tetragonal MoWRh6Al4 intermetallic (I4/mmm)
functional: HSE12s
cell volume V: 320.1 Å³
number of formula units Z: 2

Tl2MnSnBr6 (R-3)
functional: r²SCAN
cell volume V (hexagonal axes, Z = 3): 995.3 Å³

rhombohedral CdHgAsBr (R3m)
functional: PET-OMat-S+D3(BJ) (machine-learned potential)
cell volume V (hexagonal axes): 377.7 Å³
number of formula units Z: 3

tetragonal Sn5S2Se3 (I4/mmm)
functional: CAM-B3LYP+SOC
remark: doubtful: it relaxed to a cell whose proportions differ from the given one's by over 8%
cell volume V: 596.1 Å³
number of formula units Z: 2
volume per atom: 29.80 Å³

Li6NiV2F18 (C2/m)
functional: PBE+U
cell volume V: 639.9 Å³
number of atoms in the cell: 54
volume per atom: 11.85 Å³

monoclinic BaRhSn intermetallic (P21/c)
functional: r²SCAN
cell volume V: 351.7 Å³
number of formula units Z: 4

cubic Ba2PtBi intermetallic (Fm-3m)
functional: r²SCAN
cell volume V: 547.0 Å³
number of formula units Z: 4

rhombohedral PbSiN2 (R3m)
functional: PBE+D3(BJ)
cell volume V (hexagonal axes): 180.4 Å³
number of atoms in the cell: 12

hexagonal YCo2Cu3 intermetallic (P6/mmm)
functional: GGA-PBEsol
cell volume V (Z = 1): 81.84 Å³

tetragonal ZrCuSiAs (P4/nmm)
functional: r²SCAN
cell volume V: 129.3 Å³
number of atoms in the cell: 8

hexagonal MgZr3 intermetallic (P-6m2)
functional: EAM (force field)
cell volume V: 90.52 Å³
number of atoms in the cell: 4

cubic Al (Pm-3n)
functional: PET-MAD-S 1.6 (machine-learned potential)
cell volume V: 130.8 Å³
number of atoms in the cell: 8